V4SiAs2 in I4/mcm, #140 | r²SCAN | bulk modulus: 110 GPa
Sr3Ni4In4 in I-43m, #217 | r²SCAN | net magnetic moment: 0.0 μB/atom